Q: What does r²SCAN+rVV10 give for Zn(NO₃)₂·2H₂O in P2₁/c?
A: The elastic modulus c46 is 2.0 GPa.

Task: estimate the r²SCAN result for Y₂Rh₃PtGe₄ in P-4m2.
Answer: elastic modulus c11 208 GPa, elastic modulus c12 110 GPa, elastic modulus c13 132 GPa, elastic modulus c33 224 GPa, elastic modulus c44 56.2 GPa and elastic modulus c66 48.3 GPa

Q: What does r²SCAN give for VWPt6 in P-6m2?
A: The elastic modulus c11 is 449 GPa, the elastic modulus c12 is 193 GPa, the elastic modulus c13 is 191 GPa, the elastic modulus c33 is 441 GPa and the elastic modulus c44 is 74.8 GPa.

Task: estimate the r²SCAN result for CaMgZn11 in C2/m.
Answer: elastic modulus c44 61.8 GPa, elastic modulus c55 47.8 GPa, elastic modulus c66 42.5 GPa, elastic modulus c15 4.0 GPa, elastic modulus c25 -4.9 GPa and elastic modulus c35 -0.9 GPa

Q: What does r²SCAN give for BaPtCuAl in R3m?
A: The elastic modulus c11 is 127 GPa, the elastic modulus c12 is 57.2 GPa, the elastic modulus c13 is 33.0 GPa, the elastic modulus c33 is 95.2 GPa, the elastic modulus c44 is 12.3 GPa and the elastic modulus c14 is -2.3 GPa.

Task: estimate the r²SCAN+rVV10 result for C10H22Br2N4O2 in P-1.
Answer: elastic modulus c44 7.5 GPa, elastic modulus c55 13.4 GPa, elastic modulus c66 6.2 GPa, elastic modulus c14 1.6 GPa, elastic modulus c15 -1.7 GPa and elastic modulus c16 -0.6 GPa

Q: What does r²SCAN+rVV10 give for NaGa(NH2)4 in P21/c?
A: The elastic modulus c11 is 27.8 GPa, the elastic modulus c12 is 4.0 GPa, the elastic modulus c13 is 11.3 GPa, the elastic modulus c22 is 21.7 GPa, the elastic modulus c23 is 4.2 GPa and the elastic modulus c33 is 28.3 GPa.

Task: estimate the r²SCAN result for SrCu₂Zn₃ in P6/mmm.
Answer: elastic modulus c11 103 GPa, elastic modulus c12 48.7 GPa, elastic modulus c13 64.2 GPa, elastic modulus c33 124 GPa and elastic modulus c44 37.7 GPa